First-principles data

Sn2ZnV2 [C2/m] by DFT-r2SCAN => ΔH_f 0.11 eV atom⁻¹